Computed values

compound	space group	method	result
Ge$_{2}$SiC	P3m1	LAK	volume of the conventional unit cell (8 atoms) 149.9 Å³; volume per atom 18.73 Å³
rock-salt SnSe	-	r²SCAN	unit cell volume (Z = 4) 217.7 Å³
L12 TaCo3	Pm-3m	r²SCAN	unit cell volume 47.00 Å³; number of formula units Z 1
Ti$_{2}$PdAu$_{3}$	P4mm	r2SCAN+SOC	cell volume (Z = 1) 97.71 Å³; volume per atom 16.28 Å³
MgBe$_{2}$B$_{2}$N$_{4}$	P4/m	GGA-PBE	unit cell volume 128.0 Å³; number of atoms in the cell 18
IrSb	P63/mmc	PET-MAD-S 1.6 (machine-learned potential)	unit cell volume 78.67 Å³; number of atoms in the cell 4; volume per atom 19.67 Å³
Mn2TiO5	Cmcm	PBE+U	unit cell volume (32 atoms) 380.5 Å³
NiZr2N2	I4/mmm	r²SCAN	cell volume V 120.7 Å³; number of formula units Z 2
Ag2SnS2Te	Imm2	r²SCAN	unit cell volume 327.2 Å³; number of atoms in the cell 12; volume per atom 27.27 Å³
SbI$_{3}$	P6$_{3}$/mmc	r2SCAN+D4	unit-cell volume 393.5 Å³; number of formula units Z 2
BaCd$_{2}$TeO$_{6}$	R3	r2SCAN+rVV10	unit-cell volume (hexagonal axes, Z = 3) 410.1 Å³; volume per atom 13.67 Å³
Ba$_{4}$Hf$_{3}$SnO$_{12}$	P4/mmm	LDA	unit cell volume (Z = 1) 277.8 Å³
In$_{4}$AlPAs$_{4}$	Imm2	r2SCAN+D4	unit cell volume 528.9 Å³; number of formula units Z 2
SrLi$_{6}$Zn$_{4}$	P$\bar{6}$m2	MACE-MPA-0 (machine-learned potential)	unit cell volume 214.3 Å³; number of atoms in the cell 11; volume per atom 19.48 Å³
Y$_{2}$Mo$_{2}$O$_{7}$	I4$_{1}$/a	r2SCAN+U	cell volume V 546.0 Å³; number of atoms in the cell 44
Zn$_{6}$SSe$_{2}$Te$_{3}$	Pm	Stillinger-Weber (force field)	unit cell volume 301.3 Å³; number of atoms in the cell 12
K2PbTiTe4	P2/m	r²SCAN	unit cell volume (Z = 1) 274.0 Å³
AgInBi	Immm	LDA	volume of the conventional unit cell 284.1 Å³; number of formula units Z 4; volume per atom 23.67 Å³
NiY$_{2}$SiO$_{6}$	R$\bar{3}$	PET-OMat-S (machine-learned potential)	cell volume V (hexagonal axes) 317.1 Å³; number of formula units Z 3; volume per atom 10.57 Å³
Ga$_{2}$AlNP$_{2}$	P3m1	BEEF-vdW	unit cell volume 214.0 Å³; number of formula units Z 2
BaCuSeF	P4/nmm	PET-OMat-S (machine-learned potential)	cell volume V 167.7 Å³; number of formula units Z 2
TiRu$_{5}$Si$_{4}$	P4/mmm	HSEsol	unit cell volume (10 atoms) 124.0 Å³
6H-BaTiO$_{3}$	-	r2SCANh	unit-cell volume (Z = 6) 393.3 Å³
beta-cristobalite SiO$_{2}$	I$\bar{4}$2d	Tersoff (force field)	unit cell volume (Z = 4) 191.3 Å³
Ba$_{2}$ZrTe$_{4}$	I4/mmm	PET-OMat-S (machine-learned potential)	unit cell volume 553.0 Å³; number of formula units Z 2
La$_{2}$FeAlO$_{6}$	P4/mmm	CHGNet 0.3.0 (machine-learned potential)	unit cell volume (10 atoms) 116.6 Å³
LiPt$_{2}$Au$_{9}$	P$\bar{3}$m1	LDA	unit cell volume 190.7 Å³; number of formula units Z 1
Li$_{3}$Mn$_{3}$BiAs$_{2}$	P$\bar{6}$2m	r²SCAN	unit cell volume (Z = 1) 172.9 Å³
Be$_{17}$P$_{7}$N$_{3}$S$_{2}$	P321	r²SCAN	unit cell volume (Z = 1) 334.4 Å³
Zr4Au4Al3Ga	P-43m	MACE-MPA-0 (machine-learned potential)	cell volume 254.3 Å³; number of atoms in the cell 12; volume per atom 21.19 Å³
Ta2GaC MAX phase	P63/mmc	PET-OMat-S (machine-learned potential)	unit cell volume 115.7 Å³; number of atoms in the cell 8
MgV$_{2}$O$_{6}$	C2/m	r²SCAN	unit cell volume 921.6 Å³; number of atoms in the cell 36; volume per atom 25.60 Å³